Simulation summary

| crystal | space group | theory | result |
|---|---|---|---|
| Sr2IrGa | R3m, #160 | r2SCAN+rVV10 | average Bader volume of Sr 35.9 Å³; average Bader volume of Ir 36.7 Å³; average Bader volume of Ga 21.2 Å³ |
| RhAs2O6 | C2/m, #12 | DFT-HSE06 | magnitude of the largest Rh magnetic moment within atomic spheres 0.72 μ_B |